Calculated properties

crystal  symmetry  measured  theory  result
Na2SnF6  P42/mnm  Na2SnF6 (tetragonal): density 3.64 g/cm³  r²SCAN  density ρ 3.61 g/cm^3; cohesive energy per atom 4.13 eV per atom
monoclinic AlHS2  No. 9  -  r²SCAN  density ρ 1.97 g/cm^3; E_compound − E_competing phases 22 meV/atom; cohesive energy per atom 3.78 eV per atom
SrNi2Ga2  I4/mmm  -  r²SCAN  density ρ 6.29 g/cm^3; cohesive energy per atom 3.75 eV per atom; electronic DOS g(EF) 0.68 per eV per atom
monoclinic MoHfSb4  No. 8  -  GGA-PBE  density ρ 9.02 g/cm^3; E_compound − E_competing phases -3 meV/atom; cohesive energy per atom 4.12 eV per atom; electronic DOS g(EF) 0.14 per eV per atom
CaNiBN  P4/nmm  density 4.309 g/cm³ (tetragonal, from X-ray cell)  GGA-PBE  density ρ 4.32 g/cm^3; E_compound − E_competing phases -61 meV/atom; cohesive energy per atom 5.42 eV per atom; electronic DOS g(EF) 0.14 per eV per atom
orthorhombic FeZrSi  No. 62  -  GGA-PBE  density ρ 6.51 g/cm^3; E_compound − E_competing phases -35 meV/atom; cohesive energy per atom 5.99 eV per atom; electronic DOS g(EF) 0.44 per eV per atom
hexagonal Co3PaB2  No. 191  -  GGA-PBE  density ρ 10.84 g/cm^3; E_compound − E_competing phases -62 meV/atom; cohesive energy per atom 6.30 eV per atom; electronic DOS g(EF) 0.58 per eV per atom
Co2Pt8Ge  P4/mmm  -  r²SCAN  density ρ 17.44 g/cm^3; cohesive energy per atom 5.50 eV per atom
trigonal Mn2ZnY2N4  No. 156  -  r²SCAN+rVV10  density ρ 5.74 g/cm^3; E_compound − E_competing phases 214 meV/atom; cohesive energy per atom 5.04 eV per atom
Bi4As2Te3  P-3m1  -  r²SCAN+rVV10  density ρ 8.10 g/cm^3; E_compound − E_competing phases 26 meV/atom; cohesive energy per atom 2.79 eV per atom
PSCl  Cc  -  rev-vdW-DF2  density ρ 2.04 g/cm^3
orthorhombic Mn3K2S4  No. 21  Mn3K2S4 (orthorhombic): density 2.83 g/cm³ (single crystal, X-ray)  GGA-PBEsol  density ρ 3.27 g/cm^3